According to r2SCAN+rVV10, Sr₂Pd₃BiSb₄ (#115) has a cell volume per atom of 25.6 Å^3/atom. According to PBEsol, the (201) surface of Cu₅S₃ (#12) (remark: perhaps lowered by a distortion) has a surface formation energy of 0.44 J/m2. According to r2SCAN, Dy₆CoTe₂ (#38) has a cell volume per atom of 26.2 Å^3/atom. According to r2SCAN+D3(BJ), a sheet of HfTe5 (Cm) (1 layer) has an energy of cleavage of 0.31 J/m2. At the HSE06 level, Cs₂RbIrO₆ (#225) shows a calculated minimum direct band gap of 1.57 eV, a calculated band-gap energy (incl. SOC) of 1.49 eV and a calculated direct band gap with SOC of 1.51 eV. According to LDA (VWN), Ti₈Si₂C₃N₃ (#164) has a near-Fermi-level density of states (DOS, window half-width ≈ 0.4 eV) of 0.326 states/eV per atom. At the r2SCAN level, Mg₂Zn₂Al₃ (#12) shows a shortest Zn–Zn bond length of 2.44 Å, a shortest Zn–Al distance of 2.56 Å and a shortest Mg–Zn distance of 2.70 Å. At the r2SCAN level, GdNiBi (F-43m) shows a shortest Gd–Ni distance of 2.81 Å and a shortest Ni–Bi distance of 2.81 Å. According to r2SCAN, Pt₇AlSi₂ (#139) has a ρλ along the worst axis of 20.1 ×10⁻¹⁶ Ω m². According to r2SCAN, TiPdPtGa (#216) has a number of electrons in occupied 4s states per Ga atom of 1.2, a normalized first moment of the occupied Ga 4s projected density of states about EF of -7.56 eV, a number of electrons in occupied 4p states per Ga atom of 2.5 and a normalized first moment of the occupied Ga 4p projected density of states about EF of -3.97 eV. At the r2SCAN+rVV10 shifted to the HSE06 gap level, LiBiUS4 (Imma) shows a calculated offset of the absorption onset above the band gap of 0.20 eV, a direct absorption onset at α = 10 μm⁻¹ of 3.04 eV, a direct optical absorption coefficient α at λ = 589 nm of 0.00 per μm and an ideal solar cell efficiency for a 0.5 μm thick absorber with direct absorption only of 9.1 %. At the PBEsol level, Ag2TlPO4 (I-42m) (on the lattice of Na2TlPO4) shows a frequency of the lowest Γ-point optical mode (negative values denote imaginary frequencies) of -25.46 1/cm. According to r2SCAN, Y₃Mg₂ (#123) has a stiffness coefficient c11 of 60.9 GPa, a stiffness coefficient c12 of 27.8 GPa, a stiffness coefficient c13 of 38.5 GPa, a stiffness coefficient c33 of 52.7 GPa, a stiffness coefficient c44 of 44.4 GPa and a stiffness coefficient c66 of 38.1 GPa. According to rev-vdW-DF2, Ge2W (I4/mmm) has a cell volume per atom of 15.6 Å^3/atom. At the r2SCAN level, monoclinic Cu₂SiS₃ (#9) shows a hole effective mass mh* at 8° from the (001) normal of 0.68 mₑ, a m*h,b of 1.7 mₑ and a hole mass 8° off the a-axis of 2.8 mₑ. According to r2SCAN, a substitutional gallium impurity at the arsenic site in Sc₂AsO (#166) (1/7 substitution) has a near-Fermi-level density of states (DOS, window half-width ≈ 0.4 eV) of 0.438 states/eV per atom. At the r2SCAN level, Sc₂Mo₃Si₄ (#62) shows a ρ of 5.82 g/cm3, a decomposition energy (negative if stable) of -74 meV/atom, a cohesive energy per atom of 5.58 eV per atom and a density of states at the Fermi level of 0.26 per eV per atom. At the r2SCAN with HSE06 band edges level, N on O's site in Mg2GeO4 (Imma) (site 8i at 0.22 0.25 0.0, in the growth that favours it most) (remark: further charges may be stable) shows a formation energy with the Fermi level at midgap of 3.09 eV. At the r2SCAN+rVV10 level, C11H18O4 (P21) shows an electron DOS effective mass of 8.2 mₑ, an effective conduction band density of states (300 K) of 5.9e+20 cm⁻³, a gap to the next-higher conduction band of 0.01 eV, a hole effective mass mp* of 13 mₑ, a valence band DOS mass of 8.0 mₑ and a NV (300 K) of 5.7e+20 cm⁻³. At the HSE06 level, Sb₂TeSe₂ (#160) shows a calculated minimum direct band gap of 0.64 eV. At the r2SCAN level, MgHg₃S₄ (#160) ((11-20)-plane biaxial strain: +4.5%, cell clamped out of plane) shows a nearest-neighbor distance averaged over all atoms of 2.596 Å, a d_min(S–first shell) of 2.538 Å and a longest S–neighbour distance in the first coordination sphere of 2.662 Å. According to HSE06+D3, GeCl4 (C2/c) has a CBM effective mass of 1.01 mₑ. According to r2SCAN+rVV10 with HSE06 band edges, a vacant cadmium site in Ag₂CdSiTeSe₃ (#8) (in the growth environment that most promotes this defect) has a formation energy with the Fermi level at midgap of 0.59 eV. According to r2SCAN+rVV10 shifted to the HSE06 gap, Rb2SrCl4 (Pbam) has a n(0) of 1.58, an ion-clamped dielectric constant of 2.50, a real part of the complex refractive index at 589 nm of 1.60, a zero-frequency electronic birefringence Δn(0) of 0.008, a refractive-index anisotropy at 589 nm of 0.008 and a V-number of 50.